Calculated properties

CePo₂ in #129 by r2SCAN+rVV10 (remark: One compound that might be among its lowest competing phases, Ce10Po19 (structure by analogy, space group P4_2/n, with 58 atoms in its primitive cell), went uncalculated, so the energy above the hull may be too low; One structure of this formula that might lie lower, CePo2 (structure by analogy, space group P4bm, with 24 atoms in its primitive cell), went uncalculated, so the energy above the hull may be too low) -> energy above the hull (EAH) 0.0 meV atom⁻¹
Te in #19, substitutional bismuth (BiTe) (site 2 of 4), 1 out of 32 by DFT-LDA (remark: doubtful: it includes the strain energy of another functional's geometry) -> substitution energy 0.09 eV
PuPb3 in Pm-3m by r2SCAN meta-GGA -> 6p-projected electron count per Pb site in the occupied bands 2.2, DOS-weighted average of E − EF over occupied Pb 6p states -2.46 eV
ZrO₂ (001) [P4₂/nmc] with a Ru₅Si₃ (100) [Pbam] overlayer by r2SCAN+rVV10 (remark: this method failed a lab check: work of separation) -> work of separation 1.64 J/m²
TaGaPb₄O₈ in #65, under an applied pressure of 2 GPa by DFT (PBEsol) -> mh* (harmonic average over directions) 0.430 m_0
Th₂CrN₄ in #139, double counting: following, bands: pbesol, kelvin: 600 by PBEsol+DMFT at 600 K -> proportion of states on the magnetic ions at the poorer edge of the DMFT band gap, defined as 0 if the gap is absent or set by a broad band 0.00 %
GaZnCa₂ in #38 by r2SCAN meta-GGA -> modulus of the gallium nuclear quadrupole coupling e²Qq/h 34.2 MHz, highest-frequency Ga NQR line 18.3 MHz
CuAg₂SiTe₄ in #82 by r2SCAN+rVV10 -> DOS at EF with SOC 0.67 per eV per atom
CdGeN2 in Pna21 by r2SCAN meta-GGA -> maximum phonon wavenumber 827 1/cm, highest LO phonon frequency at Γ 827 1/cm, centroid of the phonon DOS 381 1/cm, Debye temperature from the first moment of the phonon density of states 731 K, largest frequency gap in the phonon band structure 77 1/cm, ZPVE 70.9 meV atom⁻¹
KZnSb in P63/mmc, (0001) surface, ending in half a plane of K over ZnSb by r2SCAN+rVV10 (remark: The ionisation energy lies outside the usual range, so it may be wrong) -> specific surface energy 0.49 J/m²
Ga₄Au₂Ba₃ in #12 by r2SCAN meta-GGA -> theoretical band-gap energy (incl. SOC) 0.00 eV
AgMg2GaSe4 in I-42m by DFT (PBEsol) -> mh* (harmonic average over directions) 0.409 m_0, G_VRH 16.19 GPa, polycrystalline Young's modulus (Hill) 44.08 GPa, C11 67.48 GPa, C12 48.03 GPa